[r2SCAN0] MgZn2Se2Te (P3m1): calculated smallest direct gap = 2.326 eV
[r2SCAN+D3(BJ)] 1T-TiS2 (remark: doubtful: the gap is so narrow that the bands may be crossed or inverted): calculated smallest direct gap = 0.636 eV
[GW (G₀W₀@r2SCAN)] La2STeH2 (P-3m1), [1-100] axis strained by +3%, remaining dimensions unchanged: calculated smallest direct gap = 2.935 eV
[M05] ZnTe (P6422): calculated smallest direct gap = 1.929 eV; vs expt.: ZnTe (F-43m): band gap = 2.2 eV (approximate)